DFT results

hexagonal Li3P, Zn dopant on a Li site, site 2b at 0 0 0.25 by r²SCAN with HSE06 band edges → (1+/0) charge transition level above the VBM 1.27 eV, donor ionization energy (1+/0) 0.04 eV
melt-quenched amorphous Ti–O (33.3 at.% Ti and 66.7 at.% O), Tl dopant on a Ti site, mean over sites by HSE06 (remark: this method failed its lab check; a learned potential made the glass) → acceptor ionization energy (0/1-) 1.15 eV, (0/1-) charge transition level below the CBM 3.09 eV, (1-/2-) charge transition level above the VBM 3.41 eV, (1-/2-) charge transition level below the CBM 0.83 eV, (2-/3-) charge transition level above the VBM 2.33 eV, (2-/3-) charge transition level below the CBM 1.91 eV
BeZn3Se4 [#121], H interstitial by DD-RSH-CAM → (1+/1-) charge transition level above the VBM 1.92 eV, (1+/1-) charge transition level below the CBM 1.68 eV
MgCd4Te5 [R3m], F on Te's site, site 3a at 0 0 0.35 by r²SCAN+rVV10 with HSE06 band edges → (1+/1-) charge transition level above the VBM 1.30 eV, (1+/1-) charge transition level below the CBM 0.49 eV
melt-quenched amorphous La–Hf–O (18.2 at.% La, 18.2 at.% Hf and 63.6 at.% O), Ag interstitial, mean over sites by r2SCAN (remark: the same calculation in HSE06 failed its lab check; a learned potential made the glass) → (2+/1+) charge transition level above the VBM 0.30 eV, (1+/0) charge transition level above the VBM 3.32 eV, acceptor ionization energy (0/1-) 2.74 eV, (1+/1-) charge transition level above the VBM 3.03 eV
AlGa2N3 [#44], Mg dopant on an Al site by HSE06 (remark: further charges may be stable) → acceptor ionization energy (0/1-) 0.57 eV, (0/1-) charge transition level below the CBM 3.20 eV
Zn3TeS2 [#9], H interstitial by r²SCAN with HSE06 band edges → (1+/1-) charge transition level above the VBM 1.48 eV, (1+/1-) charge transition level below the CBM 1.10 eV
B1 MgO, Li dopant on a Mg site neighboring a Sc dopant on a Mg site by r2SCAN (remark: at or just beyond a band edge in HSE06) → acceptor ionization energy (0/1-) 6.02 eV
Ba3Zr2O7 [I4/mmm], Mn on Zr's site by HSE06 (remark: further charges may be stable) → (1+/0) charge transition level above the VBM 0.27 eV, donor ionization energy (1+/0) 4.41 eV, acceptor ionization energy (0/1-) 2.12 eV, (0/1-) charge transition level below the CBM 2.56 eV, (1-/2-) charge transition level above the VBM 3.02 eV, (1-/2-) charge transition level below the CBM 1.66 eV
ZrSe3 [#11], Sb dopant on a Se site, site 2e at 0.61 0.25 0.83 by r²SCAN+rVV10 with HSE06 band edges → (3+/2+) charge transition level above the VBM 0.03 eV, (3+/2+) charge transition level below the CBM 1.02 eV, (2+/1+) charge transition level above the VBM 0.14 eV, (2+/1+) charge transition level below the CBM 0.90 eV, (1+/0) charge transition level above the VBM 0.29 eV, donor ionization energy (1+/0) 0.75 eV
olivine-type Mg2SiSe4, missing Se atom, site 8d at 0.17 0.52 0.25 by r²SCAN with HSE06 band edges (remark: further charges may be stable) → (2+/1+) charge transition level above the VBM 0.94 eV, (2+/1+) charge transition level below the CBM 2.13 eV, (1+/0) charge transition level above the VBM 1.20 eV, donor ionization energy (1+/0) 1.87 eV
α-Al2O3, F dopant on an O site neighboring a Hf dopant on an Al site by PBE0 (remark: some electrons of F_O–Hf_Al(-3) may be the host's own) → (2-/3-) charge transition level above the VBM 8.17 eV
Ga4GeSb2Te [I-42m], Mg on Ga's site by HSE06 → acceptor ionization energy (0/1-) 0.01 eV, (0/1-) charge transition level below the CBM 0.90 eV
Sn2HgMgP4 [#82], La dopant on a Hg site by HSE06 → (1+/0) charge transition level above the VBM 1.35 eV, donor ionization energy (1+/0) 0.00 eV
BaSb2F12 [#2], Si dopant on a Sb site by r²SCAN+rVV10 with HSE06 band edges (remark: further charges may be stable) → acceptor ionization energy (0/1-) 4.31 eV, (0/1-) charge transition level below the CBM 3.08 eV
Ag2CaSiSe4 [#23], H interstitial by r²SCAN+rVV10 with HSE06 band edges → acceptor ionization energy (0/1-) 0.02 eV, (0/1-) charge transition level below the CBM 0.78 eV